DFT results

compound, symmetry, case, method, relative weight of four-phonon processes in the scattering of heat-conducting phonons at 300 K (r2SCAN Boltzmann transport) [%], phonon MFP at 50% of cumulative κL at 300 K from the Boltzmann transport equation with r2SCAN [nm]
Zn2NI, #61, temperature: 300, r2SCAN+rVV10, 24.5, 6.8